Simulation summary

Q: What does r2SCAN+rVV10 give for La₂IrS (R-3m)?
A: The shear modulus is 36.1 GPa, the Young's modulus is 94.5 GPa, the Poisson ratio is 0.31, the density is 7.98 g/cm³, the hydrostatic bulk modulus is 81.8 GPa and the universal anisotropy index is 0.54.

Task: estimate the DFT-r2SCAN result for Pd2AgAu (Imma).
Answer: field gradient Vzz (Ag) 2.66 ×10²¹ V/m² and field gradient's asymmetry (Ag) 0.14

Task: estimate the r2SCAN with HSE06 band edges result for a Ge dopant on an As site in CaCuAs (P6₃/mmc) (under the most favorable growth conditions for the defect).
Answer: formation energy with Fermi level in mid gap -0.29 eV

Task: estimate the r2SCAN+U result for RbK2GdCr2O8 (C2).
Answer: nearest neighbours (Cr–O) 1.63 Å, nearest neighbours (Gd–O) 2.24 Å, nearest neighbours (K–O) 2.62 Å and nearest neighbours (Rb–O) 3.02 Å

Q: What does r2SCAN+rVV10 give for Tl₃AcSb₂Te₆ (C2/m)?
A: The energy above hull is 34 meV/atom, the cohesive energy is 3.21 eV/atom, the density is 7.20 g/cm³ and the formation energy with spin-orbit coupling is -0.547 eV/atom.

Task: estimate the DFT-r2SCAN result for Zr₃Ga₅ (Cmcm).
Answer: plasma energy 3.1 eV, root mean square Fermi speed 0.44 ×10⁶ m/s, states of both spins at Fermi level 0.34 per eV per atom, electron phonon coupling lambda 0.32, transport electron phonon coupling 0.33 and phonon energy below which half of the transport coupling lies 16 meV

Task: estimate the r2SCAN shifted to the HSE06 gap + SOC result for GeAt₂ (P-3m1).
Answer: refractive index at 589 nm (across c) 4.51 and refractive index at 589 nm (along c) 3.75

Q: What does r2SCAN+rVV10 give for Rb₃Ac₂NpSe₆ (C2/m)?
A: The hole mass (at 8° from the normal to the bc plane) is 6.7 m_e, the hole mass (along b) is 8.2 m_e and the hole mass (at 8° from c) is 19 m_e.